Calculated properties

formula	symmetry	theory	result
NbTa2Te4	Pm	PET-OMat-S (machine-learned potential)	cell volume V 370.4 Å³; number of formula units Z 2
NiNb7Si8	Pm	PBEsol	cell volume V 236.3 Å³; number of atoms in the cell 16
bcc Au	-	MACE-MPA-0 (machine-learned potential)	volume of the conventional unit cell 36.43 Å³; number of atoms in the cell 2; volume per atom 18.21 Å³
AlPO4	I-4	MACE-MPA-0 (machine-learned potential)	unit cell volume (12 atoms) 196.6 Å³
SnCu2MgSe3Te	Cm	HSEsol+SOC	cell volume (Z = 2) 397.5 Å³
RhSr2K	P-3m1	r²SCAN	unit cell volume 182.9 Å³; number of atoms in the cell 4
MgZnO2	P3m1	LDA+U	volume of the unit cell (4 atoms) 44.36 Å³
NbTa3N4O4	Cm	PBE	unit-cell volume 329.6 Å³; number of formula units Z 2
NiNaFr2F6	I4/mmm	r²SCAN+U	unit cell volume (20 atoms) 342.6 Å³
Ti6VSiC4	P-6m2	PBEsol	cell volume (Z = 1) 142.9 Å³
Cd4ZnSeS4	P1	PBEsol	unit cell volume 242.1 Å³; number of formula units Z 1; volume per atom 24.21 Å³
SnPd5Mg6	Immm	r²SCAN+D3(BJ)-ATM	unit cell volume 395.7 Å³; number of formula units Z 2